Calculated properties

Compound	Symmetry	Case	Theory	γ_el [mJ/(mol K²)]
Sc-Hf-Zr-Ni compound Sc3HfZr2Ni6	C2/m	biaxially strained by +2% in the (001) plane	PBEsol+DMFT	28.69